r2SCAN predicts that Sr2Au2Zn (Immm) has a theoretical E_gap of 0.00 eV.